Computed values

Crystal & Space group & Theory & Result \\
\hline
ordered Sn$_{1.5}$Si$_{1.5}$Pb & Amm2, no. 38 & r2SCAN+rVV10+SOC & unit cell volume 477.5 Å³; number of atoms in the cell 16; volume per atom 29.85 Å³ \\
Ti2Mn2Pd2AlGe & P-4m2 & r2SCAN meta-GGA & volume of the unit cell 109.1 Å³; number of atoms in the cell 8; volume per atom 13.64 Å³ \\
Fe5O8 & P43212 & HSE06 hybrid DFT & volume of the conventional unit cell (52 atoms) 575.6 Å³; volume per atom 11.07 Å³ \\
TaMoS$_{2}$Te$_{2}$ & P3m1, no. 156 & rev-vdW-DF2 & cell volume (6 atoms) 132.4 Å³ \\